Q: What does PBE+D3 give for CdTe (#181)?
A: The conventional cell volume (Z = 3) is 183.5 Å³.

Q: What does CHGNet 0.3.0 (machine-learned potential) give for TiSi3O8 (#143)?
A: The conventional cell volume (Z = 1) is 215.6 Å³.

Q: What does DFT (LDA) give for KICl2 (#15)?
A: The conventional cell volume (16 atoms) is 541.1 Å³ and the volume per atom is 33.82 Å³.

Q: What does DFT-PBEsol give for Ag2CdGeSe4 (#82)?
A: The conventional cell volume is 411.2 Å³, the number of formula units Z is 2 and the volume per atom is 25.70 Å³.

Q: What does BEEF-vdW give for Hg2SnGeP4 (#82)?
A: The conventional cell volume (16 atoms) is 402.5 Å³.

Task: estimate the DFT (r2SCAN) result for Co2In2Si3 (#166).
Answer: conventional cell volume (hexagonal axes, 21 atoms) 336.4 Å³

Q: What does DFT-PBEsol give for trirutile-type Li2MoF6 (#136)?
A: The conventional cell volume is 199.7 Å³ and the number of formula units Z is 2.

Q: What does DFT-PBE give for SmMn6Ge6 (P6/mmm)?
A: The conventional cell volume is 192.0 Å³ and the number of formula units Z is 1.

Q: What does DFT (r2SCAN) give for Sr4SO3 (P-43m)?
A: The conventional cell volume is 199.4 Å³ and the number of atoms in the cell is 8.

Task: estimate the r2SCAN+rVV10 result for PdNi2InSb (#156).
Answer: conventional cell volume 80.73 Å³ and number of atoms in the cell 5

Q: What does MACE-MPA-0 (machine-learned potential) give for Na2TaNbO6 (#83)?
A: The conventional cell volume is 123.8 Å³, the number of formula units Z is 1 and the volume per atom is 12.38 Å³.

Q: What does DFT (r2SCAN) give for SrScCuTe3 (P21/m)?
A: The conventional cell volume is 348.9 Å³, the number of formula units Z is 2 and the volume per atom is 29.07 Å³.

Task: estimate the PET-MAD-S 1.6 (machine-learned potential) result for Ta2AgCu (P4mm).
Answer: conventional cell volume 65.58 Å³, number of atoms in the cell 4 and volume per atom 16.39 Å³

Q: What does DFT-PBEsol give for GeSi3O8 (R3m)?
A: The conventional cell volume (hexagonal axes, 36 atoms) is 660.4 Å³.

Task: estimate the SevenNet-0 (machine-learned potential) result for rock-salt RbF.
Answer: conventional cell volume 187.8 Å³ and number of atoms in the cell 8

Q: What does DFT (r2SCAN) give for ZnIn4P4O (R3m)?
A: The conventional cell volume (hexagonal axes) is 697.6 Å³ and the number of atoms in the cell is 30.

Task: estimate the DFT (r2SCAN) result for Nb7W6O30 (P3).
Answer: conventional cell volume 565.3 Å³, number of formula units Z 1 and volume per atom 13.15 Å³

Q: What does DFT-PBEsol give for NbMoRuPt (#47)?
A: The conventional cell volume is 60.27 Å³ and the number of formula units Z is 1.

Q: What does PET-OMat-S (machine-learned potential) give for Ni2B (#62)?
A: The conventional cell volume (12 atoms) is 106.3 Å³.

Q: What does DFT (r2SCAN) give for Mg2Si2P3Sb (#5)?
A: The conventional cell volume is 365.5 Å³ and the number of formula units Z is 2.

Task: estimate the DFT-PBE result for PtPdCd2 (C2/m).
Answer: conventional cell volume 142.6 Å³ and number of formula units Z 2

Q: What does DFT (r2SCAN) give for ZrTiS4 (#10)?
A: The conventional cell volume (6 atoms) is 132.5 Å³ and the volume per atom is 22.08 Å³.

Q: What does DFT (r2SCAN) give for CaNiSi (#198)?
A: The conventional cell volume is 226.4 Å³ and the number of formula units Z is 4.

Task: estimate the PET-OMAD-S (machine-learned potential) result for In4Ga2Sb3As3 (Cm).
Answer: conventional cell volume (24 atoms) 703.9 Å³